Computed values

Task: estimate the r²SCAN+rVV10 result for amorphous Si₀.₆₄B₀.₂₉Al₀.₀₇O₀.₄₉₆N₀.₈₈₂ (remark: a learned potential made the glass).
Answer: longitudinal sound velocity 8.58 km s⁻¹ and transverse speed of sound 4.99 km s⁻¹

Q: What does r²SCAN+rVV10 give for amorphous Si51B49 oxide (remark: a learned potential made the glass; the cells have voids)?
A: The longitudinal sound velocity is 4.52 km s⁻¹ and the transverse speed of sound is 2.70 km s⁻¹.

Task: estimate the LDA result for rhombohedral S [R-3].
Answer: longitudinal sound velocity 3.84 km s⁻¹, transverse sound velocity vt 2.31 km s⁻¹ and Debye temperature θD 266 K
In the lab, S (α, Fddd) shows a Debye temperature of 250 K.

Task: estimate the r²SCAN+rVV10 result for amorphous Si₀.₈₁Zr₀.₁B₀.₀₉O₁.₅₂₁N₀.₂₉ (remark: a learned potential made the glass).
Answer: longitudinal sound velocity 6.24 km s⁻¹ and transverse speed of sound 3.60 km s⁻¹